{"formula": "La4Al2O9", "sg": "No. 14", "xc": "r2SCAN meta-GGA", "rms displacement of O along the a axis at 298 K [angstrom]": 0.091, "b-axis RMS displacement of O at 298 K [angstrom]": 0.089, "rms displacement of O along c at 298 K [angstrom]": 0.097}
{"formula": "CaPt(BO3)2", "sg": "R-3", "xc": "r2SCAN meta-GGA", "rms displacement of Ca along c at 298 K [angstrom]": 0.073, "rms displacement of Ca perpendicular to c at 298 K [angstrom]": 0.080, "rms displacement of Pt along c at 298 K [angstrom]": 0.062, "rms displacement of Pt perpendicular to c at 298 K [angstrom]": 0.049, "rms displacement of B along c at 298 K [angstrom]": 0.078, "rms displacement of B perpendicular to c at 298 K [angstrom]": 0.065}
{"formula": "Sc3GaO6", "sg": "No. 36", "xc": "r2SCAN meta-GGA", "rms displacement of Sc along the a axis at 298 K [angstrom]": 0.064, "b-axis RMS displacement of Sc at 298 K [angstrom]": 0.070, "rms displacement of Sc along c at 298 K [angstrom]": 0.063, "rms displacement of Ga along the a axis at 298 K [angstrom]": 0.077, "b-axis RMS displacement of Ga at 298 K [angstrom]": 0.067, "rms displacement of Ga along c at 298 K [angstrom]": 0.055}
{"formula": "MgAl(HPO4)(PO4)·2H2O", "sg": "P21", "xc": "r2SCAN meta-GGA", "rms displacement of O along the a axis at 298 K [angstrom]": 0.111, "b-axis RMS displacement of O at 298 K [angstrom]": 0.107, "rms displacement of O along c at 298 K [angstrom]": 0.113}
{"formula": "TlCu2O2", "sg": "No. 74", "xc": "r2SCAN meta-GGA", "rms displacement of Tl along the a axis at 298 K [angstrom]": 0.180, "b-axis RMS displacement of Tl at 298 K [angstrom]": 0.120, "rms displacement of Tl along c at 298 K [angstrom]": 0.122, "rms displacement of Cu along the a axis at 298 K [angstrom]": 0.131, "b-axis RMS displacement of Cu at 298 K [angstrom]": 0.120, "rms displacement of Cu along c at 298 K [angstrom]": 0.114}
{"formula": "BaSc3(BO3)4", "sg": "No. 155", "xc": "r2SCAN meta-GGA", "rms displacement of Ba along c at 298 K [angstrom]": 0.095, "rms displacement of Ba perpendicular to c at 298 K [angstrom]": 0.088, "rms displacement of Sc along c at 298 K [angstrom]": 0.082, "rms displacement of Sc perpendicular to c at 298 K [angstrom]": 0.073, "rms displacement of B along c at 298 K [angstrom]": 0.087, "rms displacement of B perpendicular to c at 298 K [angstrom]": 0.072}
{"formula": "D024 HfPt3", "sg": "No. 194", "xc": "r2SCAN meta-GGA", "rms displacement of Hf along c at 298 K [angstrom]": 0.061, "rms displacement of Hf perpendicular to c at 298 K [angstrom]": 0.059, "rms displacement of Pt along c at 298 K [angstrom]": 0.060, "rms displacement of Pt perpendicular to c at 298 K [angstrom]": 0.059}
{"formula": "K2NaInCl6", "sg": "No. 14", "xc": "r²SCAN+rVV10", "rms displacement of In along the a axis at 298 K [angstrom]": 0.126, "b-axis RMS displacement of In at 298 K [angstrom]": 0.118, "rms displacement of In along c at 298 K [angstrom]": 0.122, "rms displacement of Cl along the a axis at 298 K [angstrom]": 0.168, "b-axis RMS displacement of Cl at 298 K [angstrom]": 0.162, "rms displacement of Cl along c at 298 K [angstrom]": 0.165}
{"formula": "AgRuTeO6", "sg": "No. 163", "xc": "r2SCAN meta-GGA", "rms displacement of O along c at 298 K [angstrom]": 0.104, "rms displacement of O perpendicular to c at 298 K [angstrom]": 0.089}
{"formula": "K7Fe5S10", "sg": "C2/c", "xc": "r²SCAN+rVV10", "rms displacement of S along the a axis at 298 K [angstrom]": 0.121, "b-axis RMS displacement of S at 298 K [angstrom]": 0.137, "rms displacement of S along c at 298 K [angstrom]": 0.131}
{"formula": "HgBeS2", "sg": "No. 122", "xc": "r2SCAN meta-GGA", "rms displacement of Hg along c at 298 K [angstrom]": 0.151, "rms displacement of Hg perpendicular to c at 298 K [angstrom]": 0.124, "rms displacement of Be along c at 298 K [angstrom]": 0.099, "rms displacement of Be perpendicular to c at 298 K [angstrom]": 0.098, "rms displacement of S along c at 298 K [angstrom]": 0.095, "rms displacement of S perpendicular to c at 298 K [angstrom]": 0.089}
{"formula": "Sr2Fe2OSe2F2", "sg": "No. 139", "xc": "r2SCAN meta-GGA", "rms displacement of Sr along c at 298 K [angstrom]": 0.106, "rms displacement of Sr perpendicular to c at 298 K [angstrom]": 0.086, "rms displacement of Fe along c at 298 K [angstrom]": 0.116, "rms displacement of Fe perpendicular to c at 298 K [angstrom]": 0.090, "rms displacement of O along c at 298 K [angstrom]": 0.154, "rms displacement of O perpendicular to c at 298 K [angstrom]": 0.080}
{"formula": "Na2PdO3", "sg": "No. 12", "xc": "r2SCAN meta-GGA", "rms displacement of O along the a axis at 298 K [angstrom]": 0.074, "b-axis RMS displacement of O at 298 K [angstrom]": 0.073, "rms displacement of O along c at 298 K [angstrom]": 0.075}
{"formula": "LaPS", "sg": "Pnma", "xc": "r2SCAN meta-GGA", "rms displacement of S along the a axis at 298 K [angstrom]": 0.084, "b-axis RMS displacement of S at 298 K [angstrom]": 0.079, "rms displacement of S along c at 298 K [angstrom]": 0.089}
{"formula": "rutile MoO2", "sg": "No. 136", "xc": "r²SCAN+U", "rms displacement of Mo along c at 298 K [angstrom]": 0.048, "rms displacement of Mo perpendicular to c at 298 K [angstrom]": 0.053, "rms displacement of O along c at 298 K [angstrom]": 0.065, "rms displacement of O perpendicular to c at 298 K [angstrom]": 0.072}
{"formula": "Ba2CaGa2As4", "sg": "C2/m", "xc": "r²SCAN+rVV10", "rms displacement of Ga along the a axis at 298 K [angstrom]": 0.101, "b-axis RMS displacement of Ga at 298 K [angstrom]": 0.097, "rms displacement of Ga along c at 298 K [angstrom]": 0.109, "rms displacement of As along the a axis at 298 K [angstrom]": 0.101, "b-axis RMS displacement of As at 298 K [angstrom]": 0.096, "rms displacement of As along c at 298 K [angstrom]": 0.101}